yttrium aluminum garnet (Al5Y3O12) by LDA → unit cell volume 1677 Å³, number of formula units Z 8
GeSc2S2Te2 (Imm2, orthorhombic) by r²SCAN → unit cell volume (14 atoms) 352.4 Å³
Ga4Ni5Y2 (Fmmm, orthorhombic) by r²SCAN → unit cell volume 690.4 Å³, number of formula units Z 4
rock salt ScN (Fm-3m, cubic) by MACE-MPA-0 (machine-learned potential) → unit cell volume (8 atoms) 92.12 Å³
Bi2Ba (Cmcm, orthorhombic) by r²SCAN → unit cell volume (Z = 4) 453.0 Å³, volume per atom 37.75 Å³
Mn6BaO12 (C2/m, monoclinic) by r2SCAN+U → unit cell volume (76 atoms) 846.6 Å³
Ta3Sn (Pm-3n) by r²SCAN → cell volume (8 atoms) 148.2 Å³, volume per atom 18.53 Å³
IrLaSi3 (I4mm, tetragonal) by SevenNet-0 (machine-learned potential) → unit cell volume 183.7 Å³, number of formula units Z 2, volume per atom 18.37 Å³
Cu2AlInSe4 (I-4) by SG4 → unit cell volume 361.5 Å³, number of formula units Z 2, volume per atom 22.59 Å³
NbGaF6 (Fm-3m, cubic) by N12 → volume of the conventional unit cell 729.7 Å³, number of atoms in the cell 32, volume per atom 22.80 Å³
HfAuNaF6 (P-6, hexagonal) by r²SCAN → unit cell volume 110.0 Å³, number of atoms in the cell 9, volume per atom 12.22 Å³
Nb6GePt (Pm-3, cubic) by SG4 → conventional cell volume (Z = 1) 134.1 Å³, volume per atom 16.77 Å³
WV2Ge2Si4 (C222, orthorhombic) by PET-MAD-S 1.6 (machine-learned potential) → cell volume V 240.0 Å³, number of atoms in the cell 18
LuZrCu2Ga2 (P-6m2) by HSE06 → unit cell volume 106.1 Å³, number of atoms in the cell 6, volume per atom 17.69 Å³
TlCl (Fm-3m, cubic) by PBEsol → unit cell volume 256.5 Å³, number of formula units Z 4
FeGe2 (I4/mcm) by r2SCANh → conventional cell volume 174.8 Å³, number of formula units Z 4, volume per atom 14.57 Å³
HgMgO2 (R-3m, rhombohedral) by PBEsol+D3(BJ) → volume of the conventional unit cell (hexagonal axes) 155.9 Å³, number of formula units Z 3, volume per atom 12.99 Å³
FeTaSi (P-62m, hexagonal) by r²SCAN → conventional cell volume (9 atoms) 122.6 Å³, volume per atom 13.62 Å³
TaHfN (Pmn21, orthorhombic) by HSE12s+SOC → volume of the conventional unit cell 84.37 Å³, number of formula units Z 2
TiCdTeO6 (P-31m, trigonal) by SevenNet-l3i5 (machine-learned potential) → cell volume V (18 atoms) 248.7 Å³
RuNi (P4/mmm, tetragonal) by PBEsol → volume of the conventional unit cell (2 atoms) 23.83 Å³
Cd3Lu (Cmcm, orthorhombic) by r²SCAN → volume of the unit cell (16 atoms) 359.0 Å³
Zr2Ti3Co4 (P21/c) by r²SCAN → cell volume V (Z = 2) 268.6 Å³
Ga5Pt2 (R-3m, rhombohedral) by PET-OMAD-S (machine-learned potential) → unit cell volume (hexagonal axes, Z = 3) 371.3 Å³